DFT results

## rhombohedral SbSiTe3 (space group #148)
r²SCAN+rVV10, harmonic, at constant volume results
isochoric heat capacity at 298 K from r2SCAN harmonic lattice dynamics: 118.0 J/(mol K)